compound; symmetry; case; method; result
orthorhombic RuSi2; Cmce, #64; -; AMSET without the carriers' screening of phonons (r2SCAN's bands fitted to HSE06's, with spin-orbit coupling); "polar optical phonon (POP) fraction of intrinsic hole scattering at 600 K 100 %; AMSET peak σS² along the most favorable axis divided by σS² along the least favorable axis at equal p-type doping and 600 K 1.5; p-type PF_max (AMSET, best axis, 600 K) 10.1 μW/(cm K²); AMSET-predicted p-type electrical conductivity at a carrier density of 10¹⁹ cm⁻³ and T = 600 K 279 S/cm; hole mobility at p = 10¹⁹ cm⁻³ and 600 K (AMSET) 174 cm2/V·s"
monoclinic Sr2Cu2ThSe5; C2/m, #12; -; AMSET without the carriers' screening of phonons (r2SCAN's bands fitted to HSE06's, with spin-orbit coupling); "polar optical phonon (POP) fraction of intrinsic hole scattering at 600 K 99 %; AMSET peak σS² along the most favorable axis divided by σS² along the least favorable axis at equal p-type doping and 600 K 4.1; p-type PF_max (AMSET, best axis, 600 K) 8.3 μW/(cm K²); AMSET-predicted p-type electrical conductivity at a carrier density of 10¹⁹ cm⁻³ and T = 600 K 5 S/cm; hole mobility at p = 10¹⁹ cm⁻³ and 600 K (AMSET) 3 cm2/V·s"
monoclinic PbSn2GeTe4; Cm, #8; temperature: 600, bands: hse06, carriers: holes, doping: 19; AMSET without the carriers' screening of phonons (r2SCAN's bands fitted to HSE06's, with spin-orbit coupling); "polar optical phonon (POP) fraction of intrinsic hole scattering at 600 K 71 %; intrinsic hole–polar-phonon scattering rate at 600 K 51.2 per ps; AMSET-predicted Seebeck coefficient α at nh = 10¹⁹ cm⁻³ and T = 600 K 357 uV/K"